DFT results

tetragonal Li<sub>5</sub>GaS<sub>4</sub>(100) (P-42m, no. 111)
functional: r2SCAN
surface energy per unit area: 0.26 J m⁻²

tetradymite Bi<sub>2</sub>Te<sub>2</sub>S(0001)
functional: r2SCAN+rVV10
surface energy per unit area: 0.15 J m⁻²

tetragonal LaCoGeN(100) (P4/nmm, no. 129), 3.8 Å thin film
functional: PBEsol+SOC
remark: doubtful: it includes the strain energy of another functional's geometry
surface energy per unit area: 1.35 J m⁻²

hexagonal WRe<sub>3</sub>C<sub>2</sub>(10-10) (P-6m2, no. 187)
functional: r2SCAN
surface energy per unit area: 3.63 J m⁻²

orthorhombic Ta<sub>3</sub>W(112) (Immm, no. 71)
functional: r2SCAN
surface energy per unit area: 2.81 J m⁻²

trigonal Hf<sub>6</sub>C(10-10) (P-31m, no. 162)
functional: r2SCAN
surface energy per unit area: 1.82 J m⁻²

KClO2 (Cmcm), (113) surface
functional: r2SCAN
remark: may be polar
surface energy per unit area: 0.34 J m⁻²

cubic NbCu<sub>3</sub>Po<sub>4</sub>(310) (P-43m, no. 215)
functional: r2SCAN+rVV10
remark: may be polar
surface energy per unit area: 0.66 J m⁻²

tetragonal Ni<sub>5</sub>Ga<sub>4</sub>Al(101) (P4/mmm, no. 123), 8.5 Å thin film
functional: HSE12s
remark: doubtful: it includes the strain energy of another functional's geometry
surface energy per unit area: 2.06 J m⁻²

In4NP2As (Cm), (010) surface, 10.1 Å film
functional: SG4
remark: doubtful: it includes the strain energy of another functional's geometry
surface energy per unit area: 0.53 J m⁻²

InGaN2 (I-42d), (110) surface, ending in N over InGa
functional: r2SCAN
surface energy per unit area: 1.72 J m⁻²

monoclinic Ho<sub>2</sub>GaSi(111) (P2<sub>1</sub>/m, no. 11)
functional: r2SCAN
surface energy per unit area: 1.23 J m⁻²

tetragonal sodium tetrasulfide(001) (I-42d, no. 122), top layer Na, then 2 S and 2 S
functional: r2SCAN
surface energy per unit area: 0.28 J m⁻²

epsilon-InSe (P-6m2), (0001) surface
functional: r2SCAN+rVV10
surface energy per unit area: 0.13 J m⁻²

α-VIr(021) (Cmmm, no. 65)
functional: r2SCAN
surface energy per unit area: 2.85 J m⁻²

cubic W<sub>3</sub>Ni<sub>3</sub>C(111) (Fd-3m, no. 227), non-spin-polarized
functional: r2SCAN
surface energy per unit area: 2.62 J m⁻²